We ran r²SCAN on Ga2In3 (No. 15) and found that its bandwidth of hyperbolic dispersion is 0.00 eV and its mean imaginary part of the interband dielectric function from 800 to 2500 nm is 85.
We ran r²SCAN on Au4In3Sn3 (No. 156) and found that its bandwidth of hyperbolic dispersion is 0.00 eV and its mean imaginary part of the interband dielectric function from 800 to 2500 nm is 57.
When Nb4Ru (C2/m) is calculated with r²SCAN, the bandwidth of hyperbolic dispersion is 0.00 eV and the mean imaginary part of the interband dielectric function from 800 to 2500 nm is 67.
We ran r²SCAN+rVV10 on NbTe2 (No. 160) and found that its bandwidth of hyperbolic dispersion is 0.06 eV and its mean imaginary part of the interband dielectric function from 800 to 2500 nm is 7.6.
We ran r²SCAN on AgZn8 (I4/mmm) and found that its bandwidth of hyperbolic dispersion is 0.00 eV and its mean imaginary part of the interband dielectric function from 800 to 2500 nm is 61.
We ran r²SCAN on Mg3PdGa (Pm) and found that its bandwidth of hyperbolic dispersion is 0.00 eV and its mean imaginary part of the interband dielectric function from 800 to 2500 nm is 51.
We ran r²SCAN on GaZn5 (No. 189) and found that its bandwidth of hyperbolic dispersion is 0.00 eV and its mean imaginary part of the interband dielectric function from 800 to 2500 nm is 35.
When Ag4Al2Zn3 (No. 2) is calculated with r²SCAN, the bandwidth of hyperbolic dispersion is 0.00 eV and the mean imaginary part of the interband dielectric function from 800 to 2500 nm is 35.
We ran r²SCAN on AcPt3Zn2 (No. 191) and found that its bandwidth of hyperbolic dispersion is 0.00 eV and its mean imaginary part of the interband dielectric function from 800 to 2500 nm is 36.
We ran r²SCAN on Al4TaTi5 (No. 123) and found that its bandwidth of hyperbolic dispersion is 0.01 eV and its mean imaginary part of the interband dielectric function from 800 to 2500 nm is 39.
When BaCu4Sr (No. 71) is calculated with r²SCAN, the bandwidth of hyperbolic dispersion is 0.00 eV and the mean imaginary part of the interband dielectric function from 800 to 2500 nm is 26.
When PdSc3 (No. 71) is calculated with r²SCAN, the bandwidth of hyperbolic dispersion is 0.00 eV and the mean imaginary part of the interband dielectric function from 800 to 2500 nm is 29.
When Pd4Sc2Sn3 (No. 164) is calculated with r²SCAN, the bandwidth of hyperbolic dispersion is 0.00 eV and the mean imaginary part of the interband dielectric function from 800 to 2500 nm is 45.
We ran r²SCAN on CuPtZr2 (No. 11) and found that its bandwidth of hyperbolic dispersion is 0.00 eV and its mean imaginary part of the interband dielectric function from 800 to 2500 nm is 42.
We ran r²SCAN on AgAlMg5 (No. 15) and found that its bandwidth of hyperbolic dispersion is 0.00 eV and its mean imaginary part of the interband dielectric function from 800 to 2500 nm is 82.
When Sr2Pb3 (P4/mbm) is calculated with r²SCAN, the bandwidth of hyperbolic dispersion is 0.00 eV and the mean imaginary part of the interband dielectric function from 800 to 2500 nm is 22.
When In3MgRh (No. 63) is calculated with r²SCAN, the bandwidth of hyperbolic dispersion is 0.00 eV and the mean imaginary part of the interband dielectric function from 800 to 2500 nm is 49.
We ran r²SCAN+rVV10 on BiPSn (No. 12) and found that its bandwidth of hyperbolic dispersion is 0.00 eV and its mean imaginary part of the interband dielectric function from 800 to 2500 nm is 42.
We ran r²SCAN on SrSnSi (C2/m) and found that its bandwidth of hyperbolic dispersion is 0.00 eV and its mean imaginary part of the interband dielectric function from 800 to 2500 nm is 9.7.
When AgIn8Li2 (No. 123) is calculated with r²SCAN, the bandwidth of hyperbolic dispersion is 0.00 eV and the mean imaginary part of the interband dielectric function from 800 to 2500 nm is 62.
We ran r²SCAN+rVV10 on AuBiSn2 (No. 160) and found that its bandwidth of hyperbolic dispersion is 0.00 eV and its mean imaginary part of the interband dielectric function from 800 to 2500 nm is 61.
When Fe4CoGa (P4/mmm) is calculated with r²SCAN, the bandwidth of hyperbolic dispersion is 0.00 eV and the mean imaginary part of the interband dielectric function from 800 to 2500 nm is 34.
When AlMgZn2 (No. 63) is calculated with r²SCAN, the bandwidth of hyperbolic dispersion is 0.00 eV and the mean imaginary part of the interband dielectric function from 800 to 2500 nm is 57.
When N3O2Ti8 (No. 12) is calculated with r²SCAN, the bandwidth of hyperbolic dispersion is 0.00 eV and the mean imaginary part of the interband dielectric function from 800 to 2500 nm is 40.